Calculated properties

In₄Au₃Ca₂Ge₂ in Cmmm
functional: r2SCAN
unit-cell volume (22 atoms): 515.7 Å³
volume per atom: 23.44 Å³